Formula  Space group  Method  S_vib (298 K, r2SCAN+U) [J/(mol K)]  Phonon heat capacity at 298 K in the harmonic approximation (r2SCAN+U) [J/(mol K)]  Lowest phonon frequency at cell-doubling wave vectors (r2SCAN+U, negative if imaginary) [cm-1]  r2SCAN+U top-to-bottom frequency ratio of the first phonon gap (1 if gapless)  r2SCAN+U wavenumber of the highest optical mode at Γ excluding the non-analytical term [cm-1]  Largest imaginary phonon frequency (r2SCAN+U, reported as negative, 0 if none) [cm-1]
CuNi4O5  C2/m, no. 12  harmonic phonons (r2SCAN+U, with PBEsol+U's Born charges)  190  201  33  1  571  0
Cu3Mo2O9  P-1, no. 2  harmonic phonons (r2SCAN+U, with PBEsol+U's Born charges)  309  263  41  1.02  968  0